Formula & Space group & System & Theory & Remark & Result & lab value \\
\hline
scheelite-type SrZnF4 & - & V_F defect & r2SCAN with HSE06 band edges & further charges may be stable & zero phonon line (hole capture at charge -1) 5.93 eV; relaxation energy (hole capture at charge -1) 2.45 eV; mean phonon energy (hole capture at charge -1) 31 meV; lower bound on the Huang Rhys factor (hole capture at charge -1) 79.0; classical barrier to nonradiative capture (hole capture at charge -1) 1.24 eV; emission peak if radiative (hole capture at charge -1) 3.48 eV & - \\
BaBi3Fe3TiO12 & R3, #146 & - & r2SCAN+U and HSE06 & - & largest shear thickness coupling k2 47.0 %; largest clamped film e31f 4.78 C/m²; largest harvesting figure 27.9 GPa & - \\
Al3SbTe3 & C222_1, #20 & carriers: holes & DFT-HSE06 & - & hole mass in HSE06, in the lightest direction 0.44 mₑ; hole mass in HSE06, in the heaviest direction 0.68 mₑ; assured density-of-states mass of the holes in HSE06 0.44 mₑ; complexity factor of the holes in HSE06 0.8; assured complexity factor of the holes in HSE06 0.8; least vertical distance from the holes' band to the next, near its edge, in HSE06 0.08 eV & - \\
Ag2SnS2Se & Cmc2_1, #36 & - & HISS+SOC & - & calculated band gap 1.57 eV & - \\
ordered SnS0.25Se0.75 & Pmmm, #47 & - & SevenNet-0 (machine-learned potential) & - & lowest optical phonon at the zone centre (negative if imaginary) -109.5 cm⁻¹ & - \\
Mo2S3 & P2_1/m, #11 & - & DFT-r2SCAN & - & states at the Fermi level 0.33 per eV per atom & - \\
Ra3Mn2O8 & R-3m & - & r2SCAN+U & - & mean electron mass 3.20 electron masses & - \\
V2Mn7Rh2Ir8 & Immm, #71 & - & DFT-r2SCAN & - & largest atomic moment 3.50 μB; magnetisation 0.00 T; size of the spin polarisation at Fermi level 0.00 %; lead of parallel spins over the best other order -209 meV per magnetic atom & - \\
TaCu5 & P-62m, #189 & - & DFT-r2SCAN & - & density of states within about 0.2 eV of the Fermi level 0.398 states/eV per atom; Drude plasma energy (mean over directions) 4.321 eV; Drude plasma energy (in the basal plane) 4.584 eV; Drude plasma energy (along c) 3.741 eV; resistivity times mean free path, ρλ (mean over directions) 13.96 10⁻¹⁶ Ω m²; resistivity times mean free path, ρλ (in the basal plane) 12.08 10⁻¹⁶ Ω m² & - \\
ThS3 & P2_1/m, #11 & - & r2SCAN+rVV10 shifted to the HSE06 gap & - & refractive index at long wavelengths 2.43; electronic permittivity 5.89; refractive index at 589 nm 2.55; birefringence at long wavelengths 0.223; birefringence at 589 nm 0.249; Abbe number 15 & - \\
rutile VO2 & P4_2/mnm, #136 & - & DFT-r2SCAN & - & lattice constant a 4.540 Å; lattice constant c 2.830 Å & a = 4.554, c = 2.85 Å (VO2 (R), rutile) \\
Hf5CN4 & R-3m, #166 & (10-11) slab, N termination above Hf, N, Hf and C & DFT-r2SCAN & - & work function 3.69 eV & - \\
Ni4ZnSb & C2/m, #12 & - & DFT-r2SCAN & - & quadrupole coupling size (Sb) 107 MHz; highest NQR line (Sb) 32.0 MHz & - \\
Cs5ThSe4 & C2/m & - & r2SCAN+rVV10 & - & volume 46.3 Å³ per atom & - \\
LaSiNbO6 & P-31c, #163 & - & DFT-r2SCAN & - & volume 12.6 Å³ per atom & - \\
EuPdCd & Pnma & (210) surface, ending in Pd over Eu & DFT-r2SCAN & - & work function 3.22 eV & - \\
amorphous Sn28Ga27In27Zn18 oxide & - & - & r2SCAN+rVV10 & a learned potential made the glass & harmonic heat capacity (500 K) 0.478 J/(g K); harmonic heat capacity (600 K) 0.493 J/(g K) & - \\
TlSeO2F & P2_1/m, #11 & - & r2SCAN+rVV10 & - & mean Bader charge (Tl) 0.85 e; mean Bader charge (Se) 2.07 e; mean Bader charge (O) -1.12 e; mean Bader charge (F) -0.69 e & - \\
LiInS2 & Pna21 & - & DFT-r2SCAN & - & strongest Raman line 264 cm-1; strongest Raman line percent of area 38; strongest Raman line efficiency 540 ×10⁻⁹ per cm per sr; total Raman efficiency 1400 ×10⁻⁹ per cm per sr; mean electronic permittivity 4.58 & - \\
Cu2CdHfSe2Te2 & Fmm2, #42 & - & DFT-r2SCAN & - & longest distance from Hf to its first shell of neighbours 2.738 Å & - \\
MnTe & P4/nmm, #129 & - & r2SCAN+rVV10 & - & density 5.27 g/cm³; energy above competing phases -135 meV/atom; cohesive energy 3.55 eV/atom & MnTe (P63/mmc): cohesive energy 585 kJ/mol (heats of formation); MnTe (hexagonal, P63/mmc): density 6 g/cm³ (298 K) \\
As2Te3 & Pnn2, #34 & - & DFT-HSE06 & - & calculated band gap 1.04 eV & As2Te3 (amorphous): optical gap 0.83 eV (298 K, from (αħω)^1/2 extrapolation) \\
BaNb on amorphous Al2O3 & - & - & r2SCAN with HSE06 band edges & a learned potential made the glass; doubtful & hole barrier 5.165 eV & - \\
Bi2TeS2 & R3m, #160 & holes & HSE06 with spin–orbit coupling & - & highest power factor over relaxation time (300 K) 8.2 ×10¹⁰ W/(m K² s); highest power factor over relaxation time (600 K) 25 ×10¹⁰ W/(m K² s); highest power factor over relaxation time (900 K) 50 ×10¹⁰ W/(m K² s) & - \\